SbF₃ (antimony trifluoride) in Pnma
functional: r²SCAN+rVV10
centroid of the Sb-projected phonon DOS: 151 cm⁻¹
centroid of the F-projected phonon DOS: 270 cm⁻¹

vacancy-ordered double perovskite rubidium hexabromostannate in Fm3̄m, on the r2SCAN+rVV10 structure
functional: G₀W₀@HSE06
theoretical bandgap: 3.71 eV

Y2GeO5 in Pnma
functional: r2SCAN meta-GGA
largest phonon frequency in the Brillouin zone: 839 cm⁻¹
highest LO phonon frequency at Γ: 839 cm⁻¹
mean vibrational frequency: 362 cm⁻¹
Debye temperature Θ_D based on the mean phonon frequency ⟨ω⟩: 694 K
widest phononic band gap: 27 cm⁻¹
ZPE: 67.3 meV/atom

ZnSiN2 in R3m
functional: DFT (PBEsol)
remark: doubtful
total (electronic + ionic) dielectric constant: 10.7

Tl₃Y₂SbS₆ in C2/m
functional: r²SCAN+rVV10 shifted to the HSE06 gap
n(0): 2.98
ion-clamped dielectric constant: 8.89
real part of the complex refractive index at 589 nm: 3.59
long-wavelength Δn: 0.035
refractive-index anisotropy at 589 nm: 0.153
photon energy hν at the 1 per micron onset of direct absorption: 1.83 eV

K₄BeO₃ in P1̄
functional: r²SCAN shifted to the HSE06 gap
photon energy hν at the 1 per micron onset of direct absorption: 3.92 eV
theoretical blueshift of the absorption onset from the bandgap: 0.43 eV
photon energy hν at the 10 per micron onset of direct absorption: 5.68 eV
589 nm absorption coefficient due to k-conserving transitions: 0.00 per μm
photovoltaic efficiency limit of a 0.5 μm film from direct optical transitions: 0.1 %

CoPd3 in Pm-3m
functional: r2SCAN meta-GGA
number of 3d electrons per cobalt atom in filled states: 7.5
band center ε_3d − E_F of occupied Co states: -2.63 eV
number of 4d electrons per palladium atom in filled states: 9.3

Cu₂HgSiSe₂S₂ in C2, hole carriers
functional: r²SCAN + spin-orbit coupling
remark: The undoped crystal's own electrons and holes change the coefficient by 10 μV/K or more up to 10¹⁸ per cm³ at 600 K and up to 10¹⁹ at 900 K, and the second set's often at heavier doping and lower temperature too. Those values, of which some even have their sign reversed, hang on the gap, and on giving electrons and holes the same relaxation time. r2SCAN usually makes a gap too narrow. HSE06 gives these bands a gap of 1.19 eV
S at carrier concentration 1e+18 cm⁻³ and T = 300 K: 530 μV K⁻¹
S at carrier concentration 1e+19 cm⁻³ and T = 300 K: 338 μV K⁻¹
S at carrier concentration 1e+20 cm⁻³ and T = 300 K: 181 μV K⁻¹
S at carrier concentration 1e+21 cm⁻³ and T = 300 K: 93 μV K⁻¹

C8H12NNaO10 in P-1
functional: r²SCAN+rVV10
electron DOS effective mass: 5.8 m₀
300 K effective density of conduction-band states N_C: 3.5e+20 per cm³
ΔE to next CB: 0.16 eV
effective mass (holes): 18 m₀
valence band DOS mass: 11 m₀
effective valence band density of states (300 K): 9.4e+20 per cm³

YAl₃N₄ in Cm, at 600 K
functional: r2SCAN meta-GGA
frequency at 50% cumulative lattice thermal conductivity: 114 cm⁻¹
frequency at 90% cumulative lattice thermal conductivity: 345 cm⁻¹

BiTeSe4 in P-1, sheet, 1 layer
functional: r²SCAN+D3(BJ)
cleavage energy E_cl: 0.38 J m-2

KTl₄Np₃O₁₂ in I4/mmm
functional: r²SCAN+U
formation energy per atom: -2.21 eV per atom